{"formula": "K3NiO2", "sg": "P42/mnm", "xc": "DFT-r2SCAN", "energy above hull [meV/atom]": 0.0, "cohesive energy [eV/atom]": 3.31, "density [g/cm³]": 2.74}
{"formula": "HoCoGa", "sg": "Pnma", "xc": "DFT-r2SCAN", "field gradient Vzz (Co) [×10²¹ V/m²]": 2.60, "field gradient's asymmetry (Co)": 0.45, "quadrupole coupling size (Co) [MHz]": 26.5, "highest NQR line (Co) [MHz]": 5.55, "field gradient Vzz (Ga) [×10²¹ V/m²]": 4.96, "field gradient's asymmetry (Ga)": 0.20}
{"formula": "LiCrCl4", "sg": "Imma", "xc": "r²SCAN+U", "rms displacement along one axis at 298 K (Li) [Å]": 0.165, "rms displacement along one axis at 298 K (Cr) [Å]": 0.109, "rms displacement along one axis at 298 K (Cl) [Å]": 0.125}
{"formula": "BaPt2SnSb", "sg": "P21/m", "xc": "DFT-r2SCAN", "permittivity at 633 nm (ε1)": -7.5, "permittivity at 633 nm (ε2)": 14}
{"formula": "ReO3 contact on GaAs(001)", "xc": "r²SCAN with HSE06 band edges", "remark": "this method failed its lab check", "electron barrier [eV]": 0.76, "hole barrier [eV]": 0.46}
{"formula": "BaBi2O4", "sg": "C2/m", "case": "hydrogen interstitial", "xc": "DFT-HSE06", "transition level above valence band (+1/-1) [eV]": 3.30, "transition level below conduction band (+1/-1) [eV]": 0.41}
{"formula": "KTlBa2I6", "sg": "R3", "xc": "r²SCAN+rVV10", "energy above hull [meV/atom]": 80, "cohesive energy [eV/atom]": 3.31, "density [g/cm³]": 4.20, "formation energy with spin-orbit coupling [eV/atom]": -1.630}
{"formula": "TiW7", "sg": "Im-3m", "case": "Ga in dilute solid solution", "xc": "DFT-r2SCAN", "remark": "it replaces W; with a chemical potential of -0.02 eV for the replaced atom", "heat of solution from its element [eV]": 0.70}
{"formula": "K3Ni2F7", "sg": "I4/mmm", "xc": "r²SCAN+U", "bulk modulus [GPa]": 64}
{"formula": "Zr6PtSn", "sg": "Pm-3", "case": "Sn-119 Mossbauer data", "xc": "DFT-r2SCAN", "isomer shift against CaSnO3 or SnO2 (Sn) [mm/s]": 1.55, "quadrupole splitting (Sn) [mm/s]": 0.00}
{"formula": "La2Ni4Al5", "sg": "Fmmm", "xc": "DFT-r2SCAN", "unscreened plasma energy of free electrons [eV]": 3.43, "least unscreened plasma energy over polarisations [eV]": 3.10, "lowest plasmon [eV]": 14.25, "sunlight absorbed by an opaque piece [%]": 44, "daylight through a 10 nm film [%]": 25, "width of hyperbolic range [eV]": 0.00}
{"formula": "Dy2IrGa3", "sg": "P63/mmc", "xc": "DFT-r2SCAN", "remark": "4f moments left out; the magnetic order is undecided", "largest atomic moment [μB]": 0.07, "magnetisation [T]": 0.03, "size of the spin polarisation at Fermi level [%]": 8, "lead of parallel spins over the best other order [meV per magnetic atom]": 2}
{"formula": "HfSi2O6", "sg": "C2", "xc": "DFT-r2SCAN", "density [g/cm³]": 4.009, "mean distance to the nearest neighbour [Å]": 1.651, "lattice constant a [Å]": 9.809, "lattice constant b [Å]": 4.863, "lattice constant c [Å]": 5.747, "β of the conventional cell [°]": 92.27}
{"formula": "BiNi2GaO6", "sg": "R3", "xc": "DFT (LDA)", "density of states within about 0.2 eV of the Fermi level [states/eV per atom]": 0.405, "spin polarisation near the Fermi level [%]": -28.59, "largest spin moment on one atom [μB]": 0.958}
{"formula": "Ra2MgBi2", "sg": "Ibam", "xc": "r²SCAN+rVV10", "volume [Å³ per atom]": 42}
{"formula": "Rb2LiAlAs2", "sg": "Ibam", "xc": "r²SCAN+rVV10", "bulk over shear modulus": 1.65, "longitudinal sound speed [km/s]": 3.62, "transverse sound speed [km/s]": 2.09, "mean sound speed [km/s]": 2.32, "Debye temperature [K]": 233, "minimum lattice thermal conductivity [W/(m K)]": 0.49}
{"formula": "LaCu3Co4O12", "sg": "Im-3", "xc": "r²SCAN+SOC", "r2SCAN gap with the coupling [eV]": 0.35}
{"formula": "TaIrSi", "sg": "F-43m", "xc": "WC", "hole mass (harmonic mean over directions) [m_e]": 0.690}
{"formula": "Ta2PtS7", "sg": "C2/m", "xc": "r²SCAN+rVV10", "elastic constant (C44) [GPa]": 52.0, "elastic constant (C55) [GPa]": 19.2, "elastic constant (C66) [GPa]": 11.6, "elastic constant (C15) [GPa]": 1.1, "elastic constant (C25) [GPa]": -1.3, "elastic constant (C35) [GPa]": -17.8}
{"formula": "Tl2AgI3", "sg": "R-3", "xc": "r²SCAN+rVV10", "formation energy [eV per atom]": -0.6}
{"formula": "Mn3Zn2Ga(10-10)", "sg": "P-3m1", "xc": "DFT-r2SCAN", "work function [eV]": 4.1}
{"formula": "TaSi", "sg": "Pnma", "xc": "DFT-r2SCAN", "formation energy [eV per atom]": -0.4}
{"formula": "MgGeP2", "sg": "P-4m2", "case": "holes", "xc": "HSE06+SOC", "highest power factor over relaxation time (with a coefficient of at least 100 microvolt per K, 300 K) [×10¹⁰ W/(m K² s)]": 39}
{"formula": "Ag4Zn", "sg": "I4/m", "xc": "DFT-r2SCAN", "remark": "metallic, and in good metals electrons carry most of the heat", "bulk over shear modulus": 4.35, "longitudinal sound speed [km/s]": 3.71, "transverse sound speed [km/s]": 1.56, "mean sound speed [km/s]": 1.76, "Debye temperature [K]": 205, "minimum lattice thermal conductivity [W/(m K)]": 0.58}
{"formula": "SiTeH2", "sg": "Cm", "xc": "rVV10", "remark": "doubtful", "lowest optical phonon at the zone centre (negative if imaginary) [cm⁻¹]": 106.0}
{"formula": "BaRhAuP", "sg": "P4/nmm", "xc": "DFT-r2SCAN", "colour CIELAB (L*)": 71, "colour CIELAB (a*)": -4, "colour CIELAB (b*)": 9, "colour CIELAB (C*)": 10}
{"formula": "LaAgSb", "sg": "P63/mmc", "xc": "r²SCAN+rVV10", "computed band gap [eV]": 0.0}
{"formula": "CaAlCl5", "sg": "C2/c", "case": "on the lattice of CaTiCl5", "xc": "DFT-HSE06", "computed smallest direct gap [eV]": 4.905}
{"formula": "BaLuO6I", "sg": "P312", "case": "+3% biaxial strain in the (0001) plane, other dimensions held", "xc": "DFT-r2SCAN", "remark": "doubtful: two programs disagree under PBEsol", "energy relative to the unstrained cell [meV/atom]": 23.56}
{"formula": "LaNi2Zn", "sg": "R-3m", "xc": "DFT-r2SCAN", "electrons per atom (filled shells, Zn 3d)": 9.9, "band centre from the Fermi level (filled shells, Zn 3d) [eV]": -7.32}
{"formula": "TaCuZnGa", "sg": "Pmmm", "xc": "DFT-r2SCAN", "electrons per atom (filled shells, Ta 5d)": 4.5, "band centre from the Fermi level (filled shells, Ta 5d) [eV]": -2.26, "electrons per atom (filled shells, Cu 3d)": 9.7, "band centre from the Fermi level (filled shells, Cu 3d) [eV]": -3.11, "electrons per atom (filled shells, Zn 3d)": 9.9, "band centre from the Fermi level (filled shells, Zn 3d) [eV]": -7.44}
{"formula": "KMnThS3", "sg": "Cmcm", "xc": "r²SCAN+rVV10", "site moments (Mn) [μB]": 3.65, "site moments (Th) [μB]": -0.06}